Computed values

| compound | space group | observed | method | result |
|---|---|---|---|---|
| V2Rh3Si | Cmmm | - | r2SCAN | hull distance 54 meV per atom; crystal binding energy relative to isolated atoms 5.64 eV/atom; N(E$_F$) 0.45 per eV per atom; band-structure Sommerfeld coefficient γ$_{band}$ 6.42 mJ/(mol K²); ρ$_{calc}$ 9.10 g/cc |
| SrAg$_4$Ga$_2$ | P4$_2$/mnm | - | r2SCAN | hull distance 43 meV per atom; crystal binding energy relative to isolated atoms 2.92 eV/atom; N(E$_F$) 0.36 per eV per atom; band-structure Sommerfeld coefficient γ$_{band}$ 6.02 mJ/(mol K²); ρ$_{calc}$ 7.77 g/cc |
| NdCoAsO | P4/nmm | - | r2SCAN | hull distance 0.0 meV per atom; N(E$_F$) 0.23 per eV per atom; band-structure Sommerfeld coefficient γ$_{band}$ 2.16 mJ/(mol K²); ρ$_{calc}$ 7.38 g/cc; net magnetic moment excluding 4f moments 0.58 μB per formula unit |
| SrY$_2$CrN$_4$ | Cmcm | - | r2SCAN | hull distance 102 meV per atom; crystal binding energy relative to isolated atoms 5.48 eV/atom; N(E$_F$) 0.19 per eV per atom; band-structure Sommerfeld coefficient γ$_{band}$ 3.60 mJ/(mol K²); ρ$_{calc}$ 5.25 g/cc |
| AgInSn | Ima2 | - | r2SCAN | hull distance 89 meV per atom; crystal binding energy relative to isolated atoms 2.79 eV/atom; N(E$_F$) 0.40 per eV per atom; band-structure Sommerfeld coefficient γ$_{band}$ 2.82 mJ/(mol K²); ρ$_{calc}$ 8.24 g/cc; formation enthalpy with spin-orbit coupling 0.050 eV/atom |
| Ta2WSi2 | P4/mbm | - | r2SCAN | hull distance 64 meV per atom; crystal binding energy relative to isolated atoms 7.10 eV/atom; N(E$_F$) 0.47 per eV per atom; band-structure Sommerfeld coefficient γ$_{band}$ 5.60 mJ/(mol K²); ρ$_{calc}$ 13.19 g/cc; formation enthalpy with spin-orbit coupling -0.448 eV/atom |
| Ti$_3$Fe$_2$Al$_3$ | P$\bar{6}$2m | - | r2SCAN | hull distance 94 meV per atom; crystal binding energy relative to isolated atoms 4.56 eV/atom; N(E$_F$) 0.61 per eV per atom; band-structure Sommerfeld coefficient γ$_{band}$ 11.52 mJ/(mol K²); ρ$_{calc}$ 4.65 g/cc |
| FePt2Be | P4/mmm | - | r2SCAN | hull distance 0.0 meV per atom; crystal binding energy relative to isolated atoms 5.53 eV/atom; N(E$_F$) 0.34 per eV per atom; band-structure Sommerfeld coefficient γ$_{band}$ 3.20 mJ/(mol K²); ρ$_{calc}$ 14.96 g/cc; formation enthalpy with spin-orbit coupling -0.556 eV/atom |
| Bi$_2$CoO$_6$ | P321 | - | r2SCAN+U | hull distance 44 meV per atom; N(E$_F$) 0.34 per eV per atom; band-structure Sommerfeld coefficient γ$_{band}$ 7.20 mJ/(mol K²); ρ$_{calc}$ 8.60 g/cc; formation enthalpy with spin-orbit coupling -0.987 eV/atom |
| Mg2Pd2Ga3 | C2/m | - | r2SCAN | hull distance 0.0 meV per atom; crystal binding energy relative to isolated atoms 3.42 eV/atom; N(E$_F$) 0.25 per eV per atom; band-structure Sommerfeld coefficient γ$_{band}$ 4.20 mJ/(mol K²); ρ$_{calc}$ 6.58 g/cc |
| MnPuO4 | Cmmm | - | r2SCAN+U | hull distance 152 meV per atom; N(E$_F$) 0.39 per eV per atom; band-structure Sommerfeld coefficient γ$_{band}$ 5.52 mJ/(mol K²); ρ$_{calc}$ 8.14 g/cc; formation enthalpy with spin-orbit coupling -2.670 eV/atom |
| CaPtAl | Pnma | - | r2SCAN | hull distance 0.0 meV per atom; crystal binding energy relative to isolated atoms 4.82 eV/atom; N(E$_F$) 0.42 per eV per atom; band-structure Sommerfeld coefficient γ$_{band}$ 2.97 mJ/(mol K²); ρ$_{calc}$ 7.29 g/cc; formation enthalpy with spin-orbit coupling -1.016 eV/atom |
| T1-Mo$_5$Si$_3$ | - | density 8.12 g/cm³ (D8m) | r2SCAN | hull distance 0.0 meV per atom; crystal binding energy relative to isolated atoms 5.67 eV/atom; N(E$_F$) 0.50 per eV per atom; band-structure Sommerfeld coefficient γ$_{band}$ 9.36 mJ/(mol K²); ρ$_{calc}$ 8.24 g/cc |
| Ag2Ru2O7 | Fd-3m | - | r2SCAN | hull distance 0.0 meV per atom; crystal binding energy relative to isolated atoms 4.21 eV/atom; N(E$_F$) 0.30 per eV per atom; band-structure Sommerfeld coefficient γ$_{band}$ 7.7 mJ/(mol K²); ρ$_{calc}$ 6.86 g/cc |
| CaNiGa$_5$ | P4/mmm | - | r2SCAN | hull distance 92 meV per atom; crystal binding energy relative to isolated atoms 3.34 eV/atom; N(E$_F$) 0.29 per eV per atom; band-structure Sommerfeld coefficient γ$_{band}$ 4.76 mJ/(mol K²); ρ$_{calc}$ 6.15 g/cc |
| La$_8$GaGe$_2$ | C2/m | - | r2SCAN | hull distance 86 meV per atom; crystal binding energy relative to isolated atoms 4.30 eV/atom; N(E$_F$) 0.88 per eV per atom; band-structure Sommerfeld coefficient γ$_{band}$ 22.8 mJ/(mol K²); ρ$_{calc}$ 6.52 g/cc |